Task: estimate the HSE result for interstitial Li in amorphous Si2N2O (remark: this method failed its lab check in oxides; a learned potential made the glass; the carrier often lies away from the defect).
Answer: standard deviation of the (+1/0) charge transition level above the VBM across sites 0.35 eV

Q: What does HSE give for the point defect Ptᵢ in amorphous TiO₂ (remark: this method failed its lab check; a learned potential made the glass)?
A: The standard deviation of the (+3/+2) charge transition level above the VBM across sites is 0.19 eV, the standard deviation of the (+2/+1) charge transition level above the VBM across sites is 0.35 eV, the standard deviation of the (+1/0) charge transition level above the VBM across sites is 0.21 eV and the standard deviation of the (+2/0) charge transition level above the VBM across sites is 0.21 eV.

Q: What does HSE give for the point defect Cᵢ in amorphous Si₄N₂O₅ (remark: this method failed its lab check in oxides; a learned potential made the glass; HSE06 spreads holes too much in silica)?
A: The standard deviation of the (+2/+1) charge transition level above the VBM across sites is 0.61 eV, the standard deviation of the (+1/0) charge transition level above the VBM across sites is 0.85 eV, the standard deviation of the (0/-1) charge transition level above the VBM across sites is 0.59 eV, the standard deviation of the (-1/-2) charge transition level above the VBM across sites is 0.58 eV and the standard deviation of the (+2/0) charge transition level above the VBM across sites is 0.59 eV.